{"formula": "monoclinic NdLiP4O12", "sg": "C2/c", "case": "at 600 K", "xc": "r2SCAN", "lattice thermal conductivity [W m-1 K-1]": 1.8, "lattice thermal conductivity κ_pure of isotopically pure material [W m-1 K-1]": 1.8, "κ_L at 100 nm grain size [W m-1 K-1]": 1.6, "lattice thermal diffusivity α_L [mm²/s]": 0.67, "volumetric heat capacity at constant volume [MJ/(m³ K)]": 2.75, "C_v-weighted anharmonic phonon linewidth as % of frequency": 3.8}
{"formula": "hexagonal ZnLaGe", "sg": "P-6m2", "xc": "HSE06", "density of states within about 0.4 eV of the Fermi energy [states/eV per atom]": 0.488, "Γ-point frequency of the computational cell's topmost phonon branch [cm⁻¹]": 239.9}
{"formula": "cubic Bi5AgSe8", "sg": "F-43m", "xc": "r2SCAN shifted to the HSE06 gap+SOC", "direct-transition absorption coefficient α(589 nm) [per μm]": 31, "ideal solar cell efficiency for a 0.5 μm thick absorber with direct absorption only [%]": 29.2}
{"formula": "orthorhombic MgF2", "sg": "Cmce", "xc": "GLLB-SC", "conduction-band effective mass [m_0]": 0.63}
{"formula": "L12 GaFe3", "sg": "Pm-3m", "case": "cobalt atom occupying an iron lattice site (CoFe), 1 in 24", "xc": "PBEsol", "length of lattice vector a [Å]": 3.598, "doped-site bond distance d_avg, averaged over the 12 nearest neighbours [Å]": 2.539, "change in cell volume per atom [%]": -0.025}
{"formula": "Ni3Al gate on a-Al2O3", "xc": "r2SCAN", "remark": "a learned potential made the glass", "Φ_m,vac (separated metal slab) [eV]": 4.383, "unrelaxed work of adhesion [J m-2]": 1.535}
{"formula": "rhombohedral NdRbO2", "sg": "R-3m", "case": "hole-type charge carriers", "xc": "r2SCAN+SOC", "(PF/τ)_max (300 K) [×10¹⁰ W/(m K² s)]": 49, "(PF/τ)_max (600 K) [×10¹⁰ W/(m K² s)]": 53, "(PF/τ)_max (900 K) [×10¹⁰ W/(m K² s)]": 51}
{"formula": "orthorhombic Tm2BaS4", "sg": "Pnma", "xc": "r2SCAN+rVV10", "average volume per atom [Å³ per atom]": 24.6}
{"formula": "Ta2O3F3", "sg": "I213", "xc": "r2SCAN", "degree of current spin polarization (negative when minority-spin dominated) [%]": 96, "ω_p,min over all directions [eV]": 2.33, "max. eigenvalue of the ω_p tensor [eV]": 2.33, "resistivity–MFP product [10⁻¹⁶ Ω m²]": 36.8, "best-axis resistivity scaling figure of merit ρ_0 × λ [10⁻¹⁶ Ω m²]": 36.8, "ρλ along the worst axis [10⁻¹⁶ Ω m²]": 36.8}
{"formula": "triclinic SnAu2BaSe3S", "sg": "P1", "xc": "r2SCAN+rVV10", "V_zz(Ba) [×10²¹ V/m²]": -5.52, "barium electric field gradient (EFG) asymmetry parameter": 0.80, "absolute value of the nuclear quadrupole coupling constant of barium [MHz]": 31.5, "max. NQR freq. (Ba) [MHz]": 17.4, "V_zz(Sn) [×10²¹ V/m²]": 1.78, "tin electric field gradient (EFG) asymmetry parameter": 0.78}
{"formula": "Pm-3m TbHg(100) on I4/mmm Ca2ZnN2(001)", "xc": "r2SCAN+rVV10", "minimum atom–atom distance between film and substrate [Å]": 2.24, "dipole-induced potential shift at the interface [eV]": 2.15}
{"formula": "YGaSn2", "sg": "I4/mmm", "xc": "r2SCAN", "formation energy per atom [eV per atom]": -0.45}
{"formula": "monoclinic BiS2(010) surface", "sg": "C2/m", "xc": "HSE06, as a correction to r2SCAN+rVV10", "surface ionization energy I from DFT-HSE06 [eV]": 5.52, "E_vac − E_C (HSE06) [eV]": 3.91}
{"formula": "triclinic Hg5CdS2Se4", "sg": "P1", "xc": "r2SCAN", "length of lattice vector a [Å]": 7.450, "cell parameter along the b axis [Å]": 7.454, "cell parameter along the c axis [Å]": 7.461, "D_calc [g/cm³]": 7.335, "avg. NN distance r_NN [Å]": 2.599}
{"formula": "L21 GaTaCo2", "xc": "the RPA on formation and cohesion (on r2SCAN's orbitals)", "atomisation energy per atom within the random phase approximation (RPA) [eV per atom]": 5.11}
{"formula": "monoclinic IrZr2P(010) surface", "sg": "P21/m", "case": "3.8 Å film", "xc": "r2SCAN+rVV10", "density of states within about 0.2 eV of the Fermi energy [states/eV per atom]": 0.754}
{"formula": "cubic Fe7Ta4Si6", "sg": "Im-3m", "xc": "r2SCAN", "formation energy per atom [eV per atom]": -0.34}
{"formula": "triclinic Sn2Si2O7", "sg": "P-1", "xc": "r2SCAN", "conduction-band effective mass [m_0]": 2.00}
{"formula": "orthorhombic In2Cu2O5", "sg": "Pna21", "case": "neutral copper vacancy (VCu), site 4a at 0.01 0.16 0, Cu-rich", "xc": "r2SCAN", "defect formation energy [eV]": 2.40}
{"formula": "tetragonal Fe6MnTa5Sb6", "sg": "P-4m2", "xc": "r2SCAN", "average volume per atom [Å³ per atom]": 17.3}
{"formula": "tetragonal BiKFr2H2F4", "sg": "I4/mmm", "xc": "HSE06", "calculated electronic band gap [eV]": 3.17}
{"formula": "hexagonal RhTi3C2", "sg": "P63/mmc", "xc": "r2SCAN", "average volume per atom [Å³ per atom]": 11.8}
{"formula": "KPrTe2 (10-14) on an InGaAs2 (112) [zincblende (110)] substrate", "xc": "r2SCAN+rVV10", "work of separation [J m-2]": 0.35, "minimum atom–atom distance between film and substrate [Å]": 2.89, "dipole-induced potential shift at the interface [eV]": -0.77}
{"formula": "MgFe3Cr8O16", "sg": "P-4m2", "xc": "r2SCAN+U and HSE06", "remark": "signs depend on the cell's orientation", "piezoelectric charge constant (d15) [pC/N]": -1.4, "piezoelectric charge constant (d31) [pC/N]": 0.1}